First-principles data

PBEsol run on perovskite cesium calcium fluoride finished: lowest q = 0 optical phonon frequency ν_opt (minus sign if imaginary) = 85.86 cm^-1, direction-averaged lattice contribution to the thermal conductivity at 300 K = 2.413 W/mK, directionally averaged lattice thermal conductivity at 300 K without isotope scattering = 2.424 W/mK
PET-OMat-S (machine-learned potential) run on Al4PN3 [R3m] finished: lowest q = 0 optical phonon frequency ν_opt (minus sign if imaginary) = 111.7 cm^-1
PBEsol run on BAlN2 [R-3m] finished: lowest q = 0 optical phonon frequency ν_opt (minus sign if imaginary) = -465.3 cm^-1
PBE run on YLuSe2F2 [R-3m], -0.8% (0001) biaxial strain finished: lowest q = 0 optical phonon frequency ν_opt (minus sign if imaginary) = 42.99 cm^-1, mean electronic dielectric constant ε∞ = 5.663